First-principles data

[DFT (r2SCAN)] monoclinic SrGa2GeN4 (space group P2_1): ρ_calc = 5.65 g/cm3, energy above the lowest-energy combination of other phases = 59 meV atom⁻¹, cohesive energy = 4.45 eV/atom
[r2SCAN+rVV10] amorphous Si73Al27 oxide (remark: a learned potential made the glass): density d = 2.39 g/cm3
[DFT (r2SCAN)] triclinic ordered Ag2Hf0.5Ti0.5O3 (space group P1), no spin: ρ_calc = 7.45 g/cm3, cohesive energy = 5.08 eV/atom
[r2SCAN+rVV10] orthorhombic Li3Mg2Hg (space group Amm2): ρ_calc = 4.01 g/cm3, energy above the lowest-energy combination of other phases = 19 meV atom⁻¹, cohesive energy = 1.73 eV/atom, DOS at the Fermi level = 0.35 per eV per atom
[r2SCAN+U] NaCuO2 (space group C2/m): ρ_calc = 4.34 g/cm3, energy above the lowest-energy combination of other phases = -62 meV atom⁻¹
[DFT (r2SCAN)] orthorhombic TlKS (space group Pnma): ρ_calc = 5.003 g/cm3, mean nearest-neighbour (NN) spacing = 2.950 Å, a-axis length = 7.293 Å, lattice parameter b = 4.831 Å, length of lattice vector c = 10.38 Å, average nearest-neighbor distance around Tl (CN = 13) = 3.658 Å
[DFT (r2SCAN)] cubic WTc2Si (space group Fm-3m): ρ_calc = 12.11 g/cm3, energy above the lowest-energy combination of other phases = 1 meV atom⁻¹, cohesive energy = 6.61 eV/atom, DOS at the Fermi level = 0.28 per eV per atom
[r2SCAN+rVV10] LiAgSiS3 (space group Cc): ρ_calc = 3.30 g/cm3, energy above the lowest-energy combination of other phases = 8 meV atom⁻¹, cohesive energy = 3.97 eV/atom
[DFT (r2SCAN)] orthorhombic Ba2Ga2O5 (space group Imma): ρ_calc = 6.31 g/cm3
[hybrid DFT (HSE06)] BaTi2Nb2O6 (space group I4/mmm): ρ_calc = 6.22 g/cm3, energy above the lowest-energy combination of other phases = 28 meV atom⁻¹
[DFT (r2SCAN)] amorphous Fe63P15Ta14Nb8 alloy (remark: a learned potential made the glass): density d = 9.20 g/cm3
[r2SCAN+rVV10] amorphous Si87P13 oxide (remark: a learned potential made the glass; the cells have voids): density d = 2.22 g/cm3
[r2SCAN+rVV10] monoclinic AgAuRu2Se5 (space group Cm): ρ_calc = 8.59 g/cm3, energy above the lowest-energy combination of other phases = 224 meV atom⁻¹, cohesive energy = 3.94 eV/atom, DOS at the Fermi level = 0.57 per eV per atom
[DFT (r2SCAN)] Na2La2Ag(BO3)3 (space group Ima2): ρ_calc = 4.68 g/cm3, energy above the lowest-energy combination of other phases = 17 meV atom⁻¹, cohesive energy = 6.05 eV/atom
[DFT (r2SCAN)] tetragonal Zr2SiSb3 (space group P-4m2): ρ_calc = 7.18 g/cm3, energy above the lowest-energy combination of other phases = 13 meV atom⁻¹, cohesive energy = 4.58 eV/atom, DOS at the Fermi level = 0.27 per eV per atom
[DFT (r2SCAN)] LBO (LiB3O5): ρ_calc = 2.48 g/cm3, energy above the lowest-energy combination of other phases = -2 meV atom⁻¹, cohesive energy = 6.40 eV/atom [experiment: density 2.478 g/cm³ (single crystal)]
[r2SCAN+rVV10] rhombohedral Ti4SiC5 (space group R3m): ρ_calc = 3.930 g/cm3, mean nearest-neighbour (NN) spacing = 1.892 Å, a-axis length = 3.026 Å, length of lattice vector c = 44.69 Å, d_avg (Ti site to first-shell neighbours) = 2.078 Å
[DFT (r2SCAN)] cubic Be4WO7 (space group F-43m): ρ_calc = 5.04 g/cm3, energy above the lowest-energy combination of other phases = 36 meV atom⁻¹, cohesive energy = 6.31 eV/atom
[DFT (r2SCAN)] amorphous Mo64Si20Au16 alloy (remark: a learned potential made the glass): volumetric mass density = 10.375 g/cm3, ⟨CN⟩ = 12.2, mean bond distance = 2.813 Å, energy of formation ΔEf = 0.089 eV/atom
[DFT (r2SCAN)] monoclinic Y2Si4CN6 (space group P2_1/c): ρ_calc = 4.23 g/cm3, energy above the lowest-energy combination of other phases = -35 meV atom⁻¹, cohesive energy = 6.28 eV/atom [experiment: density 4.23 g/cm³ (X-ray density)]
[r2SCAN+rVV10] a-Sb39Ge28Se33 (remark: a learned potential made the glass): volumetric mass density = 5.426 g/cm3, modulus of elasticity = 33.008 GPa, ⟨CN⟩ = 3.077, mean bond distance = 2.645 Å, energy of formation ΔEf = -0.018 eV/atom
[DFT (r2SCAN)] orthorhombic Ti4Fe3Co (space group Pmmm): ρ_calc = 6.64 g/cm3
[DFT (r2SCAN)] trigonal CaZnO2 (space group P3_121) (remark: elastically unstable): ρ_calc = 4.15 g/cm3
[DFT (r2SCAN)] tetragonal Al3NbMo4 (space group P4/mmm): ρ_calc = 7.356 g/cm3, mean nearest-neighbour (NN) spacing = 2.635 Å, a-axis length = 4.681 Å, length of lattice vector c = 5.745 Å, average nearest-neighbor distance at the 8-coordinate Al site = 2.719 Å
[r2SCAN+U] monoclinic Ge2VO6 (space group C2/c): ρ_calc = 4.28 g/cm3
[DFT (r2SCAN)] orthorhombic Ta (space group Cmmm): ρ_calc = 16.26 g/cm3, energy above the lowest-energy combination of other phases = 32 meV atom⁻¹, cohesive energy = 7.93 eV/atom, DOS at the Fermi level = 0.61 per eV per atom [experiment: Ta (cubic, Im-3m): density 16.6 g/cm³; Ta (phase not stated): cohesive energy 187 kcal/mol, or 8.11 eV per atom (heat of formation of gaseous atoms)]
[DFT (r2SCAN)] tetragonal Co24Pt5 (space group I4/m): ρ_calc = 11.66 g/cm3, cohesive energy = 4.92 eV/atom, DOS at the Fermi level = 0.85 per eV per atom
[r2SCAN+rVV10] amorphous Si54Na30Zr16 oxide (remark: a learned potential made the glass): density d = 2.85 g/cm3
[DFT (r2SCAN)] tetragonal Ac2Au2Pb (space group P4/mbm): ρ_calc = 11.76 g/cm3, energy above the lowest-energy combination of other phases = -27 meV atom⁻¹, cohesive energy = 4.22 eV/atom, DOS at the Fermi level = 0.48 per eV per atom
[DFT (r2SCAN)] cubic NiSi64 (space group P-43m): ρ_calc = 2.39 g/cm3
[DFT (r2SCAN)] Co2NiSn3 (space group Cmmm): ρ_calc = 8.66 g/cm3, energy above the lowest-energy combination of other phases = 36 meV atom⁻¹, cohesive energy = 4.02 eV/atom, DOS at the Fermi level = 0.31 per eV per atom
[DFT (r2SCAN)] orthorhombic Ag3Au2In (space group Pmmm): ρ_calc = 12.72 g/cm3, energy above the lowest-energy combination of other phases = 50 meV atom⁻¹, cohesive energy = 3.06 eV/atom, DOS at the Fermi level = 0.25 per eV per atom